Calculated properties

Calculations on CuV2Te4 [Fd-3m] with r²SCAN+rVV10 yield a tellurium 5p occupation number per atom of 4.5 and a barycentre of the filled part of the Te 5p band referenced to the Fermi energy of -2.77 eV.

With DFT-r2SCAN, we obtain for Ba$_{2}$La$_{2}$O$_{5}$ [P4/mmm] (remark: doubtful) a harmonic mean of the directional hole effective masses of 1.012 m0.

With DFT-HSE06, we obtain for I on Te's site in BaMgTe2 [Pnma] (site 4c at 0.13 0.25 0.75) an E(0/+) - E$_{VBM}$ of 1.93 eV and an E$_{CBM}$ - E(0/+) of 0.02 eV.

Calculations on Mn$_{3}$RhIr$_{12}$ [P4/mmm] with DFT-r2SCAN yield a net spin moment of 0.00 μB per atom.

Measurements on BaIn2Sb4 (Pnma) find a thermal conductivity of 1.7 W/(m K) (polycrystal, 298 K, ingot sample, total, approximate). Calculations on BaIn$_{2}$Sb$_{4}$ [Pnma] with Boltzmann equation in r²SCAN+rVV10 yield a fraction of the phonon thermal conductivity carried by interband tunneling at 300 K (r2SCAN BTE) of 11.65 %, a lattice thermal conductivity anisotropy ratio κ$_{max}$/κ$_{min}$ at 300 K (BTE, r2SCAN) of 2.58, a lowest principal lattice thermal conductivity at 300 K from the phonon Boltzmann equation with r2SCAN force constants of 0.62 W m-1 K-1, a mean ratio of phonon line width to phonon frequency at 300 K (DFT-BTE, r2SCAN) of 1.81 % and a direction-averaged lattice thermal conductivity κ$_{L}$ at 300 K from dispersion-corrected r2SCAN of 1 W m-1 K-1.

With r²SCAN shifted to the HSE06 gap, we obtain for YCrO4F [C2/m] a refractive index n along [010] at λ = 589 nm of 1.94, a refractive index along the a axis at 589 nm of 2.05 and a n(589 nm, E ⊥ ab) of 2.08.

Calculations on the O$_{I}$ defect in RhTe$_{6}$I$_{3}$ [R$\bar{3}$c] (in equilibrium with the phases into which the crystal would decompose) with r²SCAN+rVV10 with HSE06 band edges (remark: further charges may be stable) yield a defect formation energy of the +1 charge state for E$_{F}$ at the valence band edge of 1.98 eV, a defect formation energy of the 0 charge state for E$_{F}$ at the valence band edge of 1.56 eV and a defect formation energy of the -1 charge state for E$_{F}$ at the valence band edge of 1.95 eV.

With TASK, we obtain for MgSnPAs [I212121] a CBM effective mass of 0.21 m0.

Calculations on Sc$_{5}$IrIn$_{4}$ [P4/mmm] with DFT-HSE06 yield a computed band gap of 0.00 eV.

With r²SCAN with HSE06 band edges, we obtain for interstitial Ge in Mg6GeO8 [Fm-3m] (remark: further charges may be stable) an E(2+/4+) - E$_{VBM}$ of 3.29 eV, an E$_{CBM}$ - E(2+/4+) of 2.89 eV, an E(0/2+) - E$_{VBM}$ of 5.24 eV and an E$_{CBM}$ - E(0/2+) of 0.94 eV.

Calculations on SrNiPdAs$_{2}$ [I$\bar{4}$m2] with DFT-r2SCAN yield a density of states at the Fermi level of 0.45 per eV per atom.

With DFT-r2SCAN, we obtain for orthorhombic Y3AuN [Cmcm, No. 63] a volume per atom of 21.5 Å^3/atom.

Calculations on CrPd$_{9}$Cu$_{2}$ [P4/mmm] with DFT-r2SCAN yield a computed band gap of 0.00 eV.

Calculations on Pu$_{2}$O$_{2}$Te [P$\bar{3}$m1] with DFT-r2SCAN yield a maximum site-projected spin moment of 4.988 μ_B.

Calculations on Zr substituting for Hf in Hf2Ta2V3C7 [R-3m] (16.7% Zr) with r²SCAN+SOC yield a N(E) within ~0.4 eV of E$_{F}$ of 0.411 states/eV per atom.

With r²SCAN+rVV10, we obtain for amorphous TiNbSiO$_{x}$ (Ti:Nb:Si = 43:29:28) (remark: a learned potential made the glass) a mass density ρ$_{m}$ of 3.63 g cm⁻³.